First-principles data

crystal	symmetry	functional	result
Ba2RuH6	Fm-3m	DFT (PBE)	cell volume V 523.1 Å³; number of formula units Z 4; volume per atom 14.53 Å³
rhombohedral GaLaO3	-	DFT (PBE)	unit cell volume (hexagonal axes, Z = 6) 365.7 Å³
LaPt	Cmcm	HSE06 hybrid DFT	unit cell volume 202.8 Å³; number of atoms in the cell 8
NbV5In2	I4/mmm	r2SCAN-L	unit cell volume 255.4 Å³; number of formula units Z 2; volume per atom 15.96 Å³